With PBE, we obtain for KBa2O (space group Cmme) a cell volume V (Z = 4) of 878.4 Å³.
Calculations on Ba2MgB2O6 (space group R-3m) with r2SCAN+D4 yield a cell volume (hexagonal axes, Z = 3) of 407.1 Å³.
Calculations on Y₃RhZn₂ (space group P4/mmm) with HSE06 yield a unit cell volume (Z = 1) of 132.0 Å³ and a volume per atom of 22.00 Å³.
Calculations on Fe₄CoPt₅ (space group P4/mmm) with PET-OMat-S (machine-learned potential) yield a cell volume (10 atoms) of 130.2 Å³.
Calculations on ScHf₄ (space group I4/m) with r2SCAN+rVV10 yield a cell volume of 223.7 Å³ and a number of formula units Z of 2.
Calculations on Ru₄CN₂O (space group P2/m) with PBEsol yield a volume of the unit cell of 78.82 Å³, a number of formula units Z of 1 and a volume per atom of 9.853 Å³.
With PET-OMat-S (machine-learned potential), we obtain for TaMo3N4 (space group C2/m) a volume of the conventional unit cell of 164.4 Å³ and a number of formula units Z of 2.
Calculations on V₆CoPd (space group Pm3̄) with r²SCAN yield a cell volume (Z = 1) of 104.3 Å³ and a volume per atom of 13.03 Å³.